At the MACE-MPA-0 (machine-learned potential) level, PbCa3O5 (P-43m, #215) shows a unit cell volume of 151.0 Å³, a number of formula units Z of 1 and a volume per atom of 16.78 Å³. At the SevenNet-l3i5 (machine-learned potential) level, Ti2ZrHfO8 (Cm, #8) shows a unit-cell volume of 318.6 Å³ and a number of formula units Z of 2. According to B3PW91, AlCd2CuS4 (I-4, #82) has a unit cell volume of 351.2 Å³, a number of atoms in the cell of 16 and a volume per atom of 21.95 Å³. At the DFT-PBEsol level, Ta2W (Fmmm, #69) shows a cell volume of 202.4 Å³ and a number of atoms in the cell of 12. According to PET-OMat-S (machine-learned potential), AgBa2 (Amm2, #38) has a unit-cell volume (Z = 2) of 292.0 Å³. According to r2SCAN+U, Co7MgB16O32 (C2, #5) has a cell volume V of 882.6 Å³, a number of atoms in the cell of 112 and a volume per atom of 7.880 Å³. According to DFT-r2SCAN, BaF2 (P4/nmm, #129) has a volume of the unit cell (Z = 2) of 108.6 Å³ and a volume per atom of 18.10 Å³. At the DFT-r2SCAN level, SnRhNi (P4/nmm, #129) shows a unit-cell volume of 91.68 Å³ and a number of formula units Z of 2. At the DFT-r2SCAN level, Pt3PdV6Ta6 (R3, #146) shows a unit-cell volume (hexagonal axes, Z = 3) of 746.7 Å³. At the r2SCAN+rVV10 level, Cd2AgCsF6 (Pmc21, #26) shows a conventional cell volume (20 atoms) of 322.4 Å³. At the rev-vdW-DF2 level, VHfS3Te (P3m1, #156) shows a unit cell volume (6 atoms) of 131.7 Å³ and a volume per atom of 21.94 Å³. At the DFT-r2SCAN level, La3Ag4Si4 (Immm) shows a unit-cell volume of 483.6 Å³ and a number of formula units Z of 2.